Computed values

When MoCoGa (I4mm) is calculated with r²SCAN, the volume of the conventional unit cell (Z = 2) is 78.54 Å³ and the volume per atom is 13.09 Å³.
We ran HSE06 on Al4TiO8 (R-3m) and found that its volume of the conventional unit cell (hexagonal axes, Z = 3) is 373.6 Å³ and its volume per atom is 9.580 Å³.
We ran HISS on CaMgRh2C2 (Fmmm) and found that its volume of the conventional unit cell (Z = 8) is 703.1 Å³.
We ran optB88-vdW on LaYPdZn (Amm2) and found that its volume of the conventional unit cell is 197.2 Å³ and its number of atoms in the cell is 8.
We ran GAM on LiNO2 (Imm2) and found that its volume of the conventional unit cell (Z = 2) is 86.59 Å³.
We ran vdW-DF-cx on body-centered tetragonal ZnO and found that its volume of the conventional unit cell (8 atoms) is 100.7 Å³ and its volume per atom is 12.58 Å³.
When NiRh2Sb3 (Pnma) is calculated with r2SCAN+rVV10, the volume of the conventional unit cell is 440.2 Å³ and the number of formula units Z is 4.
When Ti3Mn3SiAs2 (P-62m) is calculated with r²SCAN, the volume of the conventional unit cell is 132.2 Å³, the number of atoms in the cell is 9 and the volume per atom is 14.69 Å³.